Simulation summary

Task: estimate the GGA-PBE result for CoBe2 (space group I4/mmm).
Answer: cell volume V 50.70 Å³ and number of formula units Z 2

Task: estimate the r²SCAN result for Nb3W (space group P4/mmm).
Answer: cell volume V 208.6 Å³, number of formula units Z 3 and volume per atom 17.38 Å³

Q: What does r²SCAN give for Zn7Mg (space group P-6m2)?
A: The cell volume V (8 atoms) is 118.8 Å³.

Task: estimate the r²SCAN result for Mn3Fe2 (space group P4132).
Answer: cell volume V 262.6 Å³ and number of formula units Z 4

Task: estimate the r²SCAN result for HfWB2 (space group Amm2).
Answer: cell volume V (8 atoms) 90.96 Å³ and volume per atom 11.37 Å³

Q: What does PBE+D3(BJ) give for SiC (space group P3m1)?
A: The cell volume V (Z = 3) is 63.91 Å³ and the volume per atom is 10.65 Å³.

Task: estimate the PET-OMat-S (machine-learned potential) result for BeCd3Se4 (space group I-42m).
Answer: cell volume V (Z = 2) 417.8 Å³

Task: estimate the r²SCAN result for Hf7TiO16 (space group P1).
Answer: cell volume V 263.8 Å³, number of formula units Z 1 and volume per atom 10.99 Å³